Simulation summary

According to DFT-PBEsol, rhombohedral CuSn₂Sb (R3m) (fixed AuSn₂Sb cell) has a resistivity times mean free path, ρλ (in the basal plane) of 12.81 10⁻¹⁶ Ω m² and a resistivity times mean free path, ρλ (along c) of 7.433 10⁻¹⁶ Ω m².

At the DFT-r2SCAN level, hexagonal Cu₃Zn (P-6m2) shows a resistivity times mean free path, ρλ (in the basal plane) of 7.424 10⁻¹⁶ Ω m² and a resistivity times mean free path, ρλ (along c) of 7.463 10⁻¹⁶ Ω m².

According to DFT-r2SCAN, tetragonal Pt₂CdCu (P4mm) has a resistivity times mean free path, ρλ (in the basal plane) of 7.669 10⁻¹⁶ Ω m² and a resistivity times mean free path, ρλ (along c) of 12.21 10⁻¹⁶ Ω m².

At the DFT-r2SCAN level, tetragonal ordered Mg₀.₅Zn₀.₅La (P4/mmm) shows a resistivity times mean free path, ρλ (in the basal plane) of 21.39 10⁻¹⁶ Ω m² and a resistivity times mean free path, ρλ (along c) of 13.97 10⁻¹⁶ Ω m².

At the DFT-r2SCAN level, tetragonal La₂PdGa (P4/mmm) shows a resistivity times mean free path, ρλ (in the basal plane) of 20.00 10⁻¹⁶ Ω m² and a resistivity times mean free path, ρλ (along c) of 24.77 10⁻¹⁶ Ω m².

At the DFT-r2SCAN level, tetragonal HfVAl₂ (P4/mmm) shows a resistivity times mean free path, ρλ (in the basal plane) of 11.97 10⁻¹⁶ Ω m² and a resistivity times mean free path, ρλ (along c) of 13.81 10⁻¹⁶ Ω m².

At the DFT-PBEsol level, trigonal Ti₂N (dititanium nitride) (P-3m1) shows a resistivity times mean free path, ρλ (in the basal plane) of 8.281 10⁻¹⁶ Ω m² and a resistivity times mean free path, ρλ (along c) of 6.774 10⁻¹⁶ Ω m².

According to DFT-PBEsol, AlRuAs (P4/nmm) has a resistivity times mean free path, ρλ (in the basal plane) of 40.62 10⁻¹⁶ Ω m², a resistivity times mean free path, ρλ (along c) of 26.07 10⁻¹⁶ Ω m², a Poisson's ratio (Hill average) of 0.301, a longitudinal speed of sound in a polycrystal of 5.772 km/s, a transverse speed of sound in a polycrystal of 3.079 km/s and an elastic Debye temperature of 408.6 K.